Computed values

## LiMgPdSn-type MnFeCoSi
DFT-r2SCAN results
volume: 11.2 Å³ per atom

## La2PdAu3In4 (P-4m2)
DFT-r2SCAN results
states at Fermi level with spin-orbit coupling: 0.56 per eV per atom

## RbCu3O2 (P-3m1), (0001) face
DFT-r2SCAN results
surface energy: 0.29 J/m²

## Mg2MoPd9 (P4/mmm)
DFT-r2SCAN results
unscreened plasma energy of free electrons: 3.42 eV
least unscreened plasma energy over polarisations: 2.34 eV
lowest plasmon: 8.18 eV
plasmonic quality −ε1/ε2 at 633 nm: 0.36
sunlight absorbed by an opaque piece: 34 %
daylight through a 10 nm film: 17 %